crystal & space group & system & functional & remark & result \\
\hline
rhombohedral K$_{3}$SeTaTe$_{3}$ & R3m & - & PBEsol & doubtful & mean electronic dielectric constant ε$_{∞}$ 5.382; mean long-wavelength refractive index 2.320 \\
monoclinic Ag$_{2}$BrH$_{6}$IN$_{2}$ & Pm & - & r2SCAN+D3(BJ) & - & mean electronic dielectric constant ε$_{∞}$ 3.606; mean long-wavelength refractive index 1.899 \\
tetragonal Br$_{5}$Rb$_{2}$STa & I4mm & on the lattice of Cs2TaSBr5 & PBEsol & - & mean electronic dielectric constant ε$_{∞}$ 3.709; mean long-wavelength refractive index 1.926; birefringence (n$_{e}$ − n$_{o}$) -0.011 \\
K3NaC4N4 & Fmm2 & - & PBEsol & - & mean electronic dielectric constant ε$_{∞}$ 2.152; mean long-wavelength refractive index 1.467 \\
monoclinic Cl$_{2}$I$_{4}$Rb$_{2}$Zr & C2/m & - & PBEsol & - & mean electronic dielectric constant ε$_{∞}$ 4.239; mean long-wavelength refractive index 2.059 \\
Cs2SiH6 & Fm-3m & - & LDA & - & mean electronic dielectric constant ε$_{∞}$ 3.560; mean long-wavelength refractive index 1.887; birefringence (n$_{e}$ − n$_{o}$) 0.000 \\
monoclinic Ca$_{4}$Cl$_{5}$F$_{3}$ & Pm & - & r2SCAN+D3(BJ)-ATM & - & mean electronic dielectric constant ε$_{∞}$ 2.843; mean long-wavelength refractive index 1.686 \\
trigonal ordered Mg$_{0.5}$Cd$_{0.5}$S$_{0.25}$Se$_{0.75}$ & P3m1 & - & r2SCAN+D4 & - & mean electronic dielectric constant ε$_{∞}$ 5.000; mean long-wavelength refractive index 2.236 \\